First-principles data

Ba2Cd(BO3)2 (space group #12) by hybrid DFT (HSE06) -> calculated band gap 5.2 eV
Pt3Zn (space group P2/m) by DFT (r2SCAN) -> calculated band gap 0.0 eV